[Boltzmann equation in r2SCAN+U] V4Nb2O9 (#165), temperature: 300, grain: 50 (remark: without scattering by spins): r2SCAN+U BTE lattice thermal conductivity κ_lat at room temperature, averaged over x, y and z = 8.73 W m⁻¹ K⁻¹, r2SCAN+U BTE phonon thermal conductivity κph in the direction of poorest heat conduction at room temperature = 8.25 W m⁻¹ K⁻¹, ratio of maximum to minimum directional lattice thermal conductivity at room temperature from the Boltzmann transport equation with r2SCAN+U = 1.09, κl,avg at room temperature and grain size d = 50 nm from r²SCAN+U = 4.2 W m⁻¹ K⁻¹